Calculated properties

Mg₃Be₇H₂₀ (space group Pc) by r2SCANh → volume 8.5 Å³ per atom
Al₄BiSb₃ (space group I4̄2m), interstitial H atom (Hᵢ) by r2SCAN, against HSE06's band edges → defect's donor level, below the conduction-band bottom 1.05 eV, defect's acceptor level, above the valence-band top 0.49 eV, defect's deepest level, from the nearer band edge 0.49 eV, formation energy of interstitial H⁺ at the valence-band top 1.24 eV
Cu₃ReCl₂F₆ (space group C2/m) by r2SCAN+rVV10 → sizes of spin moments (with spin-orbit coupling, Re) 1.29 μB, net spin moment (with spin-orbit coupling) 1.94 μB per formula unit
chromium(III) metaphosphate (space group Cc) by HSE06 → theoretical band gap 5.20 eV